| Compound | Functional | Remark | E_v(film) - E_v(substrate) [eV] | E_c(film) - E_c(substrate) [eV] |
|---|---|---|---|---|
| P4/mmm Ca3BN3(110) on Fddd InOF(100) | r2SCAN+rVV10 with HSE06 band edges | - | 3.41 | 1.56 |
| Cmm2 V2MoO8(100) on P4/nmm LaCuOSe(101) | r2SCAN+rVV10 with HSE06 band edges | - | -1.41 | -2.08 |
| F-43m InP(100) on Fm-3m CaSe(100) | r2SCAN+rVV10 with HSE06 band edges | - | 0.91 | -0.56 |
| GaSb (110) [F4̄3m]/Sr₃SiO (100) [Pnma] heterojunction | r2SCAN+rVV10 with HSE06 band edges | - | -0.147 | -0.216 |
| SiS₂ (100) [Ibam]/Y₂SiO₅ (111̄) [C2/c] heterojunction | r2SCAN+rVV10 with HSE06 band edges | - | 1.14 | -1.54 |
| Pm-3m CsCl(110) on Fm-3m Cs2SnCl6(110) | r2SCAN+rVV10 with HSE06 band edges | - | 1.50 | 4.17 |
| GdNbO₄ (110) [C2/c]/TiNb₃O₆ (112̄0) [R3̄] heterojunction | r2SCAN+rVV10 with HSE06 band edges | 4f levels left out | -1.74 | 2.10 |
| SiO₂ (100) [P4₁2₁2]/PbZrO₃ (100) [Pbam] heterojunction | r2SCAN+rVV10 with HSE06 band edges | - | -3.80 | 0.224 |